| compound | space group | method | result | measured |
|---|---|---|---|---|
| AlB2-type NbB2 | P6/mmm | r²SCAN | shear modulus of elasticity 210 GPa; Young's modulus 510 GPa; ν 0.21; D_calc 6.87 g/cc; inverse volume compressibility 296 GPa; universal anisotropy 0.27 | Young's modulus = 650 GPa (hexagonal), density = 6.98 g/cm³ (hexagonal) |
| FeSi-type RuGe | - | r²SCAN | shear modulus of elasticity 89.7 GPa; Young's modulus 232 GPa | - |